Simulation summary

At the DFT (r2SCAN) level, SrCaF4 (space group R-3m) shows an average frequency weighted by the Sr partial VDOS of 157 1/cm, an average frequency weighted by the Ca partial VDOS of 213 1/cm and an average frequency weighted by the F partial VDOS of 260 1/cm.